MgInAlTe₄ (space group I-4); r²SCAN+rVV10; conduction-band density-of-states effective mass: 0.44 m_0; electron effective density of states (Nc) at room temperature: 7.4e+18 per cm³; energy separation to the next conduction band: 0.71 eV; hole effective mass mp*: 0.77 m_0; mh* (DOS): 2.2 m_0; effective density of states in the valence band at room temperature: 8.3e+19 per cm³
C16H12N2O4PbS (space group P-1); r²SCAN+rVV10; conduction-band density-of-states effective mass: 8.4 m_0; electron effective density of states (Nc) at room temperature: 6.1e+20 per cm³; energy separation to the next conduction band: 0.01 eV; hole effective mass mp*: 11 m_0; mh* (DOS): 11 m_0; effective density of states in the valence band at room temperature: 8.9e+20 per cm³
Rb₂NaRhF₆ (space group Fm-3m); r²SCAN; conduction-band density-of-states effective mass: 4.8 m_0; electron effective density of states (Nc) at room temperature: 2.7e+20 per cm³; energy separation to the next conduction band: 0.27 eV; hole effective mass mp*: 13 m_0; mh* (DOS): 32 m_0; effective density of states in the valence band at room temperature: 4.6e+21 per cm³
BaTiF₅ (space group C2/c); r²SCAN+U; conduction-band density-of-states effective mass: 24 m_0; electron effective density of states (Nc) at room temperature: 3e+21 per cm³; separation between the lowest conduction band and the next one of the same spin: 0.06 eV; mh* (DOS): 32 m_0; effective density of states in the valence band at room temperature: 4.5e+21 per cm³
CaGeS₂ (space group P2₁/m); r²SCAN+rVV10; conduction-band density-of-states effective mass: 3.1 m_0; electron effective density of states (Nc) at room temperature: 1.4e+20 per cm³; energy separation to the next conduction band: 0.04 eV; hole effective mass mp*: 0.46 m_0; mh* (DOS): 1.2 m_0; effective density of states in the valence band at room temperature: 3.2e+19 per cm³
Rb₂TaNiS₄ (space group Fddd); r²SCAN+rVV10; conduction-band density-of-states effective mass: 6.6 m_0; electron effective density of states (Nc) at room temperature: 4.2e+20 per cm³; separation between the lowest conduction band and the next one of the same spin: 0.00 eV; energy offset to the CBM of the other spin channel: 1.37 eV; hole effective mass mp*: 10 m_0; mh* (DOS): 8.1 m_0
Tl₂Pd₃PtS₆ (space group P-3m1); r²SCAN; conduction-band density-of-states effective mass: 0.82 m_0; electron effective density of states (Nc) at room temperature: 1.9e+19 per cm³; energy separation to the next conduction band: 0.59 eV; hole effective mass mp*: 0.77 m_0; mh* (DOS): 2.3 m_0; effective density of states in the valence band at room temperature: 9e+19 per cm³
CsSr₂Nb₃O₁₀ (space group P4/mmm); r²SCAN; conduction-band density-of-states effective mass: 0.89 m_0; electron effective density of states (Nc) at room temperature: 2.1e+19 per cm³; energy separation to the next conduction band: 0.51 eV; hole effective mass mp*: 3.4 m_0; mh* (DOS): 7.2 m_0; effective density of states in the valence band at room temperature: 4.8e+20 per cm³
zircon-type PbThV₂O₈ (space group I-4m2); r²SCAN; conduction-band density-of-states effective mass: 1.5 m_0; electron effective density of states (Nc) at room temperature: 4.6e+19 per cm³; energy separation to the next conduction band: 0.39 eV; hole effective mass mp*: 1.3 m_0; mh* (DOS): 2.0 m_0; effective density of states in the valence band at room temperature: 7.4e+19 per cm³
Co2O3 (space group R-3c); r²SCAN+U; conduction-band density-of-states effective mass: 8.6 m_0; electron effective density of states (Nc) at room temperature: 6.3e+20 per cm³; energy separation to the next conduction band: 0.15 eV; hole effective mass mp*: 4.1 m_0; mh* (DOS): 19 m_0; effective density of states in the valence band at room temperature: 2e+21 per cm³
Na₃Ce₂USe₆ (space group C2/m); r²SCAN+rVV10; conduction-band density-of-states effective mass: 1.0 m_0; electron effective density of states (Nc) at room temperature: 2.5e+19 per cm³; separation between the lowest conduction band and the next one of the same spin: 0.13 eV; energy offset to the CBM of the other spin channel: 0.31 eV; hole effective mass mp*: 12 m_0; mh* (DOS): 12 m_0
Yb(OH)₂Cl (space group Pnma); r²SCAN+rVV10; conduction-band density-of-states effective mass: 29 m_0; electron effective density of states (Nc) at room temperature: 4e+21 per cm³; separation between the lowest conduction band and the next one of the same spin: 0.00 eV; hole effective mass mp*: 2.1 m_0; hole mass mh along the layers: 1.7 m_0; mh* (DOS): 2.9 m_0